- ZrCo3B2 in P6/mmm, +2% uniaxial strain along [11-20], other dimensions held: DFT (PBEsol) (remark: without LO-TO splitting) maximum zone-center phonon frequency (no LO-TO splitting) 657 cm⁻¹
- wurtzite beryllium sulfide: DFT (PBEsol) (remark: without LO-TO splitting) maximum zone-center phonon frequency (no LO-TO splitting) 610 cm⁻¹